{"compound": "Wadsley–Roth Nb9VO25", "system": "Va_{O} center, site 8g at 0.18 0.78 0.01, in the growth that favours it most", "method": "r²SCAN with HSE06 band edges", "remark": "further charges may be stable; By its imaginary polar vibration the perfect crystal would distort at 0 K, and these numbers are for the undistorted form", "defect formation energy at mid-gap [eV]": -1.15}
{"compound": "CmSeBr", "space_group": "P21/c", "method": "HSE06", "calculated band gap [eV]": 3.07}
{"compound": "melilite-type Y2Be2GeO7", "system": "valence-band holes", "method": "HSE06+SOC", "thermopower at 600 K for a doping level of 1e+18 cm⁻³ [μV K⁻¹]": 839, "thermopower at 600 K for a doping level of 1e+19 cm⁻³ [μV K⁻¹]": 640, "thermopower at 600 K for a doping level of 1e+20 cm⁻³ [μV K⁻¹]": 442, "thermopower at 600 K for a doping level of 1e+21 cm⁻³ [μV K⁻¹]": 245}
{"compound": "YTiN2", "space_group": "R-3m", "method": "r²SCAN", "optical absorption per unit volume of a small spherical particle in water between 400 and 700 nm [μm²/μm³]": 20, "optical absorption per unit volume of a small spherical particle in water between 700 and 1350 nm [μm²/μm³]": 19}